Simulation summary

compound  symmetry  method  remark  formation enthalpy [eV/atom]  measured
Ba₂Zn₃In₄Sn  P4̄m2, tetragonal  rMS-RPBEl  doubtful: it includes the strain energy of another functional's geometry  -0.36  -
Y2NiPt3Ga4  P-4m2  DFT (r2SCAN)  -  -0.94  -
TiTa2Mo5  I4/mmm  WC  doubtful: it includes the strain energy of another functional's geometry  -0.14  -
LaBiIn2O6  Imm2  DFT (r2SCAN)  -  -2.12  -
karrooite (magnesium dititanate)  Cmcm, orthorhombic  DFT (r2SCAN)  -  -3.28  formation enthalpy -2509.3 kJ/mol (298 K, solution calorimetry)
K₂Na₂ZnAs₂  R3̄m, rhombohedral  r2SCAN+rVV10  -  -0.51  -
SbO2  Pna21  DFT (r2SCAN)  -  -1.50  formation enthalpy -907.5 kJ/mol for Sb2O4 (cervantite, 298.15 K)
Ca5Mg3Si4  P-43m  hybrid DFT (HSE06)  -  -0.36  -